Computed values

Task: estimate the SevenNet-0 (machine-learned potential) result for Fe6GaGe [P4/mmm, No. 123] (+1.5% biaxial strain in the (001) plane).
Answer: cell volume per atom 12 A^3/atom

Task: estimate the PET-MAD-S 1.6 (machine-learned potential) result for PtGeTe [Pmn2_1, No. 31] (remark: without LO-TO splitting).
Answer: maximum zone-center phonon frequency (no LO-TO splitting) 240 1/cm

Task: estimate the DFT (r2SCAN) result for SrBiTi2O6 [Fm-3m, No. 225].
Answer: polarization-dependent reflectance difference (633 nm) 0 points, average interband ε2 from 800 to 2500 nm 3.9, ⟨σ_abs⟩/V over the 700–1350 nm band for a small sphere in H₂O 28.8 μm² per μm³ and ⟨σ_abs⟩/V over the 400–700 nm band for a small sphere in H₂O 4.7 μm² per μm³

Q: What does DFT (r2SCAN) give for Ti3VC4 [I4/mmm, No. 139]?
A: The nearest-neighbour bond length d(V–C) is 2.12 angstrom and the nearest-neighbour bond length d(Ti–C) is 2.14 angstrom.

Task: estimate the DFT (r2SCAN) result for CaTiO3 [Cmcm, No. 63].
Answer: effective mass of electrons along the crystallographic c axis 0.54 m_0, electron effective mass along [010] 0.63 m_0 and me* along a 3.0 m_0

Task: estimate the DFT (r2SCAN) result for Na4TlF5 [C2/m, No. 12].
Answer: E_hull 61 meV atom⁻¹, cohesive energy Ec 3.75 eV atom⁻¹, crystallographic density Dx 4.58 g/cm^3 and E_form (SOC) -2.659 eV atom⁻¹

Task: estimate the r2SCAN+rVV10 result for Cs2CuNbS4 [Fddd].
Answer: density-of-states mass of conduction electrons 1.7 m_0, effective density of states for electrons at room temperature 5.7e+19 cm⁻³, energy difference between the first and second conduction bands 0.07 eV, effective mass (holes) 2.0 m_0, hole DOS mass mdh 3.0 m_0 and effective DOS Nv (T = 300 K) 1.3e+20 cm⁻³

Task: estimate the DFT (r2SCAN) result for Mn2Pd2Ni3 [C2/m].
Answer: density of states N(E) averaged over approximately EF ± 0.2 eV 0.613 states/eV per atom, spin polarisation in the vicinity of the Fermi level -61.21 % and max. atomic spin moment ms 3.905 μ_B

Task: estimate the r2SCAN+rVV10 result for K(NH3)2NH2 (1 1 0) [C222_1, No. 20] (H-terminated, with H and NH3 beneath).
Answer: Δz of surface H (positive away from the slab center) 0.20 angstrom

Task: estimate the DFT (r2SCAN) result for BaAu2GaGe [P4/nmm, No. 129].
Answer: Ga 4p orbital occupancy per atom 2.5, mean energy of the filled gallium 4p states measured from the Fermi level -3.01 eV, Ge 4s orbital occupancy per atom 1.7, mean energy of the filled germanium 4s states measured from the Fermi level -8.22 eV, Ge 4p orbital occupancy per atom 3.1 and mean energy of the filled germanium 4p states measured from the Fermi level -2.93 eV

Task: estimate the DFT (r2SCAN) result for LuHO [F-43m, No. 216].
Answer: H 1s orbital occupancy per atom 1.2 and centroid of the occupied H 1s PDOS (E_VBM = 0) -2.44 eV

Q: What does DFT (r2SCAN) give for Ca_Y (site 2 of 3) in Mg4Y5Zn [P4/mmm, No. 123] (5% Ca)?
A: The a-axis lattice constant is 3.741 angstrom, the unit cell dimension c is 19.15 angstrom, the mean dopant-site bond length (CN = 14) is 3.544 angstrom and the volume change per atom is 0.474 %.